{"formula": "Y6C2OS3", "sg": "C2/m, #12", "xc": "r2SCAN", "interband contribution to ε2 at 3 eV": 4.6, "interband contribution to ε2 at 5 eV": 5.6}
{"formula": "Ca2Pt3AgGa4", "sg": "P-4m2", "xc": "r2SCAN", "interband contribution to ε2 at 3 eV": 5.4, "interband contribution to ε2 at 5 eV": 6.2}